Calculations on a-Fe–Si–B (81 at.% Fe, 5 at.% Si and 14 at.% B) with DFT-r2SCAN (remark: a learned potential made the glass) yield a vibrational entropy at room temperature of 3.10 k_B per atom and an E_ZPE of 46.3 meV/atom.
With PBEsol+DMFT, we obtain for Mo2GeSi3 (P4/nmm) a coefficient of the T-linear term in the electronic heat capacity of 1.044 mJ/(mol K²).
With DFT-r2SCAN, we obtain for KCa(CO3)F (P-6m2) a lattice vibrational entropy at 50 K of 12.6 J/(mol K), a lattice vibrational entropy at 100 K of 50.4 J/(mol K), a lattice vibrational entropy at 200 K of 115.5 J/(mol K), a lattice vibrational entropy at 298 K of 163.1 J/(mol K), a lattice vibrational entropy at 600 K of 261.1 J/(mol K) and a lattice vibrational entropy at 1000 K of 342.3 J/(mol K).
With PBEsol+DMFT, we obtain for the (110) surface of L21 MgNi2Sb (4.3 Å thick layer) a coefficient of the T-linear term in the electronic heat capacity of 4.428 mJ/(mol K²).
Calculations on Li8HgAl2 (R-3m) with DFT-r2SCAN yield an E above hull of 17 meV/atom, a cohesive energy E_c of 2.02 eV atom⁻¹, a DOS at the Fermi level of 0.37 per eV per atom, a Sommerfeld constant without mass enhancement of 9.6 mJ/(mol K²), a density of 2.76 g/cm^3 and a formation energy E_f calculated with spin–orbit coupling (SOC) of -0.195 eV atom⁻¹.
Calculations on LaRhAuSi2 (I-4m2) with DFT-r2SCAN yield an E above hull of 99 meV/atom, a cohesive energy E_c of 5.24 eV atom⁻¹, a DOS at the Fermi level of 0.65 per eV per atom, a Sommerfeld constant without mass enhancement of 7.65 mJ/(mol K²), a density of 8.89 g/cm^3 and a formation energy E_f calculated with spin–orbit coupling (SOC) of -0.834 eV atom⁻¹.
With PBEsol+DMFT, we obtain for RuPtP (F-43m) a coefficient of the T-linear term in the electronic heat capacity of 2.568 mJ/(mol K²).
With PBEsol+DMFT, we obtain for Sc3RuGa2Al3 (P-62m) a coefficient of the T-linear term in the electronic heat capacity of 10.332 mJ/(mol K²).
With DFT-r2SCAN, we obtain for Ca3Rh2Zn (R-3c) an E above hull of 79 meV/atom, a cohesive energy E_c of 3.46 eV atom⁻¹, a DOS at the Fermi level of 0.39 per eV per atom, a Sommerfeld constant without mass enhancement of 5.52 mJ/(mol K²) and a density of 4.49 g/cm^3.
Calculations on Au5Al2Bi (Immm) with DFT-r2SCAN yield an E above hull of 66 meV/atom, a cohesive energy E_c of 3.51 eV atom⁻¹, a DOS at the Fermi level of 0.34 per eV per atom, a Sommerfeld constant without mass enhancement of 6.32 mJ/(mol K²), a density of 13.15 g/cm^3 and a formation energy E_f calculated with spin–orbit coupling (SOC) of -0.173 eV atom⁻¹.
With DFT-r2SCAN, we obtain for HfMnB4 (P6/mmm) an E above hull of 30 meV/atom, a cohesive energy E_c of 6.40 eV atom⁻¹, a DOS at the Fermi level of 0.12 per eV per atom, a Sommerfeld constant without mass enhancement of 1.74 mJ/(mol K²), a density of 8.64 g/cm^3 and a formation energy E_f calculated with spin–orbit coupling (SOC) of -0.674 eV atom⁻¹.
With PET-OMAD-S (machine-learned potential), we obtain for ZrRhSi (Pnma) a lowest q = 0 optical phonon frequency ν_opt (minus sign if imaginary) of 115.7 cm^-1, a direction-averaged CLTE at room temperature of 8.325 ppm/°C, a Grüneisen coefficient at a temperature of 300 K of 1.763, a constant-pressure heat capacity (Cp) at room temperature of 68.64 J/(mol K) and an entropy at 298.15 K of 84.90 J/(mol K).
Calculations on amorphous silicon aluminum calcium oxynitride (Al/(Si+Al+Ca) = 0.17, Ca/(Si+Al+Ca) = 0.14, N/(N+O) = 0.25) with r2SCAN+rVV10 (remark: a learned potential made the glass) yield a vibrational entropy at room temperature of 1.64 k_B per atom and an E_ZPE of 99.4 meV/atom.
With r2SCAN+rVV10, we obtain for LaIn2Bi3 (Cmmm) an E above hull of 130 meV/atom, a cohesive energy E_c of 3.19 eV atom⁻¹, a DOS at the Fermi level of 0.38 per eV per atom, a Sommerfeld constant without mass enhancement of 5.34 mJ/(mol K²), a density of 9.09 g/cm^3 and a formation energy E_f calculated with spin–orbit coupling (SOC) of -0.336 eV atom⁻¹.
With r2SCAN+rVV10, we obtain for C16H8Cl3Cu2N4S4Se4 (P-1) an E above hull of 368 meV/atom, a cohesive energy E_c of 4.69 eV atom⁻¹, a DOS at the Fermi level of 0.14 per eV per atom, a Sommerfeld constant without mass enhancement of 13.9 mJ/(mol K²) and a density of 2.66 g/cm^3.
With DFT-r2SCAN, we obtain for SrGeOS2 (P2_12_12_1) a heat capacity at 50 K and constant volume of 32.0 J/(mol K), a heat capacity at 100 K and constant volume of 63.5 J/(mol K), a heat capacity at 200 K and constant volume of 93.0 J/(mol K), a heat capacity at 298 K and constant volume of 106.0 J/(mol K), a heat capacity at 600 K and constant volume of 119.0 J/(mol K) and a heat capacity at 1000 K and constant volume of 122.5 J/(mol K).